Computed values

Formula & Space group & Theory & Coefficient of direct absorption for 589 nm light [per μm] & Ideal solar cell efficiency η (thickness L = 0.5 μm, direct absorption) [%] \\
\hline
Sr₂ZnBiN & P2₁/m, #11 & r²SCAN+rVV10 shifted to the HSE06 gap & 10 & 20.4 \\